Simulation summary

Bi4Au4O4SeS3 in Imm2 by r2SCAN => energy of mixing from AuBiOS and AuBiOSe in the Cmme structure 1.988 meV/atom